[DFT-r2SCAN] HgIn2Te2 (mercury indium telluride) (Ibam, #72): net moment = 0.00 μB/atom
[SevenNet-l3i5 (machine-learned potential)] Sr2Cu intermetallic (I4/mmm, #139): volume = 35.4 Å³/atom
[r2SCAN+U] BaLaTi2O6 (barium lanthanum titanium oxide) (P4/mmm, #123): plasma frequency = 2.71 eV, rms Fermi velocity = 4.39 ×10⁵ m/s, resistivity times mean free path = 29.4 ×10⁻¹⁶ Ω m², lowest plasma frequency = 2.70 eV, highest plasma frequency = 2.72 eV, resistivity times mean free path along best axis = 28.8 ×10⁻¹⁶ Ω m²
[DFT-r2SCAN] Ca2PdGa3 intermetallic (P63/mmc, #194): plasma frequency = 4.09 eV, rms Fermi velocity = 5.69 ×10⁵ m/s, resistivity times mean free path = 18.1 ×10⁻¹⁶ Ω m², lowest plasma frequency = 3.71 eV, highest plasma frequency = 4.26 eV, resistivity times mean free path along best axis = 17.8 ×10⁻¹⁶ Ω m²
[DFT-r2SCAN] NASICON-type SrZr4(PO4)6, 300 K: median speed (heat carriers) = 2.0 km/s
[DFT-r2SCAN] LiPuO2(AsO4) (P-1, #2): mean electron mass = 19.00 m_e
[DFT-r2SCAN] yttrium(III) nitride (P63/mmc, #194), 600 K: lattice thermal conductivity within one 100 nm grain (a) = 8.6 W/(m K), lattice thermal conductivity within one 100 nm grain (b) = 8.6 W/(m K), lattice thermal conductivity within one 100 nm grain (c) = 20 W/(m K)
[DFT-HSE06] CsGd(CO3)2 (P-1): calculated band gap = 6.68 eV
[DFT-r2SCAN] MnCu4Al intermetallic (Cmmm, #65): unscreened plasma energy of free electrons = 6.83 eV, least unscreened plasma energy over polarisations = 6.22 eV, lowest plasmon = 14.38 eV, plasmonic quality −ε1/ε2 at 633 nm = 0.44, sunlight absorbed by an opaque piece = 35 %, daylight through a 10 nm film = 34 %
[DFT-r2SCAN] K6NaF8 (potassium sodium fluoride) (P-31m, #162): net moment = 0.07 μB/atom
[r2SCAN+rVV10] GdBrCl (P63mc), (11-28) surface: surface energy = 0.54 J/m2
[DFT-r2SCAN] gamma0-lithium zinc orthosilicate: field gradient Vzz (Zn) = 3.08 ×10²¹ V/m², field gradient's asymmetry (Zn) = 0.65, quadrupole coupling size (Zn) = 9.09 MHz, highest NQR line (Zn) = 2.55 MHz, field gradient Vzz (Si) = -0.34 ×10²¹ V/m², field gradient's asymmetry (Si) = 0.27
[DFT-r2SCAN] Rh3CuIn4 (I4/mmm): colour CIELAB (L*) = 71, colour CIELAB (a*) = 5, colour CIELAB (b*) = 3, colour CIELAB (C*) = 6
[r2SCAN+rVV10 with HSE06 band edges] Gd2BiO2(101) (I4/mmm)/HfO2(010) (Pbca) Schottky contact (remark: this method failed a lab check: a barrier's change between two metals on one substrate; 4f levels left out): electron barrier = 0.85 eV, hole barrier = 5.16 eV
[DFT-r2SCAN] LaY2InN (lanthanum yttrium indium nitride) (P4/mmm, #123): field gradient Vzz (La) = -20.9 ×10²¹ V/m², field gradient's asymmetry (La) = 0.00, quadrupole coupling size (La) = 104 MHz, highest NQR line (La) = 22.3 MHz, field gradient Vzz (Y) = -16.0 ×10²¹ V/m², field gradient's asymmetry (Y) = 0.07
[r2SCAN+U] Tl2AgCeCl6 (P21/c): electrons per atom (filled shells, Tl 6s) = 2.0, band centre from the valence band top (filled shells, Tl 6s) = -4.25 eV, electrons per atom (filled shells, Tl 6p) = 0.7, electrons per atom (filled shells, Ag 4d) = 9.9, band centre from the valence band top (filled shells, Ag 4d) = -2.31 eV, electrons per atom (filled shells, Ce 5d) = 1.6
[r2SCAN+rVV10] film of Cu(001) on BaSO4(001) (remark: this method failed a lab check: a work of adhesion's change between two substrates): work of separation = 0.49 J/m², work of adhesion (at most twice the metal's surface energy) = 0.49 J/m², contact angle = 139 degrees
[DFT-HSE06] C7H16N2O (P21212, #18): calculated least direct gap = 6.33 eV, calculated band gap with spin-orbit coupling = 6.29 eV
[DFT-r2SCAN] Sr2Au4ZnSi3 (strontium gold zinc silicide) (P-4m2, #115): unscreened plasma energy of free electrons = 5.13 eV, least unscreened plasma energy over polarisations = 4.88 eV, lowest plasmon = 13.28 eV, plasmonic quality −ε1/ε2 at 633 nm = 0.10, sunlight absorbed by an opaque piece = 38 %, daylight through a 10 nm film = 28 %
[HSE06+D3] Sn2S3Se (P-1), sheet, 2 layers: calculated smallest direct gap = 2.067 eV
[DFT (LDA)] manganese disulphide (P63mc, #186), 90° magnetic spiral: largest spin moment on one atom = 2.169 μB, energy relative to the parallel start = -4.226 meV per Mn atom; vs experimental value: MnS2 (Pa-3): ordered moment = 5 μB (for Mn, 4.2 K)
[r2SCAN with HSE06 band edges] pyrochlore Sc2Si2O7 (Fd-3m), N on O's site, site 8a at 0.12 0.12 0.12, in the growth that favours it most: formation energy with Fermi level at valence band top (charge +2) = 1.61 eV, formation energy with Fermi level at valence band top (charge -1) = 4.28 eV
[r2SCAN+rVV10] P63mc AlN(10-10) on P4/nmm SrHBr(001): work of separation = 0.388 J/m², shortest distance across = 2.62 Å, interface dipole = 0.712 eV
[DFT-r2SCAN] Sc2RhAl8 intermetallic (P4/mmm, #123): mean interband ε2 from 800 to 2500 nm = 27